Simulation summary

Calculations on the 119Sn Mössbauer spectrum of Y2Ga9Sn (P4/mmm) with r2SCAN meta-GGA yield an isomer shift against CaSnO3 or SnO2 (Sn) of 2.74 mm/s, a quadrupole splitting (Sn) of -0.64 mm/s, a field gradient Vzz (Sn) of 7.73 ×10²¹ V/m² and a field gradient's asymmetry (Sn) of 0.00.

With r2SCAN meta-GGA, we obtain for CuZn3InS5 (P1, no. 1) (remark: without LO-TO splitting) a top optical phonon of 347 cm-1.

Calculations on FeAlPb (I4mm, no. 107) with r2SCAN meta-GGA (remark: doubtful: two programs disagree under PBEsol) yield a lattice constant a of 3.284 Å, a lattice constant c of 10.59 Å and a mean distance from the Pb site to its 10 nearest neighbours of 3.167 Å.

With r²SCAN+rVV10, we obtain for CaYAgTe3 (P21/m, no. 11) an elastic constant (C11) of 54.3 GPa, an elastic constant (C12) of 23.7 GPa, an elastic constant (C13) of 35.9 GPa, an elastic constant (C22) of 88.9 GPa, an elastic constant (C23) of 29.0 GPa and an elastic constant (C33) of 56.6 GPa.

Calculations on C2H8AsNO3 (P21) with HSE06 hybrid DFT yield a computed least direct gap of 5.34 eV and a computed band gap with spin-orbit coupling of 5.34 eV.

With r2SCAN meta-GGA, we obtain for Ba12SrAu5 (Immm) a net spin moment (with spin-orbit coupling) of 0.88 μB per formula unit.

Calculations on N on O's site next to N on O's site in hexagonal La2O3 (P-3m1) with r2SCAN meta-GGA (remark: the host may rearrange around N_O(+2); a level of N_O–N_O may be missing) yield a binding energy (positive if they attract) (N_O(0) + N_O(+2) → N_O–N_O(+2)) of 3.41 eV.

With r²SCAN+rVV10, we obtain for C10H8CdN6Se2 (P21/c, no. 14) an energy of formation of 0.06 eV/atom.

Calculations on Hg5Se4Te (R3m, no. 160) (+2.4% uniaxial strain along [0001], other dimensions held) with Stillinger-Weber (force field) yield a lowest optical phonon at the zone centre (negative if imaginary) of 24.27 cm⁻¹.

With r2SCAN meta-GGA, we obtain for La2GaSbO7 (Imma, no. 74) a mean electron mass of 0.38 m_e.

Calculations on ZrMnNi (Amm2, no. 38) with r2SCAN meta-GGA yield a nearest neighbours (Ni–Ni) of 2.43 Å, a nearest neighbours (Mn–Ni) of 2.46 Å, a nearest neighbours (Zr–Ni) of 2.90 Å and a nearest neighbours (Zr–Mn) of 2.92 Å.

Calculations on the a-SiO2/Ti3In interface with r²SCAN with HSE06 band edges (remark: a learned potential made the glass; doubtful) yield a hole barrier of 5.248 eV.

Calculations on a neutral nickel vacancy (VNi) in η-carbide-type Ti4Ni2O (Ni-rich) with r2SCAN meta-GGA yield a defect formation energy of 1.95 eV.

With r²SCAN+rVV10, we obtain for Li3NpPu2Te6 (C2/m) a hole mass (along b) of 0.45 m_e, a hole mass (at 2° from a) of 0.54 m_e and a hole mass (at 2° from the normal to the ab plane) of 2.4 m_e.

Calculations on P2Se (Pm, no. 6) with r²SCAN+rVV10 yield an electron mass (along b) of 0.46 m_e, an electron mass (at 4° from [101]) of 0.51 m_e and an electron mass (at 24° from a) of 1.6 m_e.

With r²SCAN+rVV10, we obtain for C9H18ClN (P21, no. 4) a gap slope with pressure of 268 meV/GPa, a computed gap slope with log volume of -3.56 eV, a computed least direct gap slope with log volume of -3.71 eV and a hydrostatic bulk modulus of 13.3 GPa.